Simulation summary

When an Y dopant on a Mg site in wurtzite MgTe (substitution level 1/24) is calculated with r2SCAN, the substitution energy is 0.82 eV.
When monoclinic Ca4O3F2 (C2/m) is calculated with r2SCAN, the ε_s is 9.0.
When CsRbSn2O3 (R-3m) is calculated with PET-OMAD-S (machine-learned potential), the V/N is 24.3 Å³/atom.
When rhombohedral LiCdTeI (R3m) is calculated with r2SCAN+rVV10, the energy separation between the two highest valence bands is 0.00 eV.
We ran HSE06 with spin–orbit coupling on trigonal HgGeSe (P3m1) and found that its Seebeck coefficient S_a of the undoped material at 300 K is -438 uV/K, its Seebeck coefficient S_a of the undoped material at 600 K is -298 uV/K, its Seebeck coefficient S_a of the undoped material at 900 K is -249 uV/K, its thermopower S (undoped, c direction, 300 K) is 263 uV/K, its thermopower S (undoped, c direction, 600 K) is 169 uV/K and its thermopower S (undoped, c direction, 900 K) is 131 uV/K.
We ran PET-MAD-S 1.6 (machine-learned potential) on tetragonal Pd6AuAg (P4/mmm) and found that its incompressibility is 151 GPa.
We ran r2SCAN+rVV10 shifted to the HSE06 gap on orthorhombic Cs5(AsO4)F2 (Amm2) and found that its zero-frequency electronic refractive index is 1.63, its high-frequency dielectric constant ε_∞ is 2.65, its index of refraction at 589 nm is 1.64, its optical anisotropy Δn in the long-wavelength limit is 0.009, its optical anisotropy Δn (589 nm) is 0.011 and its Abbe value is 54.
We ran r2SCAN+rVV10 on Pmn21 Cu2MgSiS4 (110)/P-3m1 La2O3 (0001) and found that its ideal work of separation (W_sep) is 0.674 J/m2, its shortest film–substrate distance is 1.90 Å and its interface dipole (ID) is 1.11 eV.
When orthorhombic CaYPt2Ga4 (Amm2) is calculated with r2SCAN, the 400–700 nm absorption cross section per volume of a sphere in water in the small-particle limit is 18 μm²/μm³ and the 700–1350 nm absorption cross section per volume of a sphere in water in the small-particle limit is 6.5 μm²/μm³.
When monoclinic Sc6AsS5 (C2/m) is calculated with r2SCAN, the V/N is 18.1 Å³/atom.
When monoclinic CaMgAmNbO6 (Pc) is calculated with r2SCAN shifted to the HSE06 gap, the zero-frequency electronic refractive index is 2.04, the high-frequency dielectric constant ε_∞ is 4.14, the index of refraction at 589 nm is 2.09, the optical anisotropy Δn in the long-wavelength limit is 0.017, the optical anisotropy Δn (589 nm) is 0.021 and the Abbe value is 22.
We ran r2SCAN on orthorhombic Sr2PdZn3 (Fmmm) and found that its L* (CIELAB colour) is 85, its a* is -2, its CIE 1976 b* coordinate is 2 and its CIELAB chroma C* is 3.